Simulation summary

Crystal  Symmetry  Method  Result
orthorhombic InSiAs  Imm2  r2SCAN+rVV10  volume of the conventional unit cell (12 atoms) 301.2 Å³
triclinic Nb5Ru3O16  P1  r²SCAN  conventional cell volume 268.8 Å³; number of atoms in the cell 24; volume per atom 11.20 Å³
orthorhombic Sn2C5Si  Pmm2  OFR2  unit cell volume 102.5 Å³; number of formula units Z 1; volume per atom 12.82 Å³
cubic magnesium telluride (MgTe)  F-43m  PET-MAD-S 1.6 (machine-learned potential)  volume of the unit cell (Z = 4) 269.8 Å³; volume per atom 33.72 Å³
cubic ZnW2O4  Fd-3m  LDA  volume of the unit cell 603.5 Å³; number of atoms in the cell 56
cubic Mn4Cu3NaO12  Im-3  r²SCAN  unit cell volume (40 atoms) 363.6 Å³
orthorhombic chromium(II) chloride (CrCl2)  Pnnm  r2SCAN0  cell volume 140.9 Å³; number of atoms in the cell 6; volume per atom 23.49 Å³
CsTi3O6  C2/m  PBEsol  cell volume (40 atoms) 577.6 Å³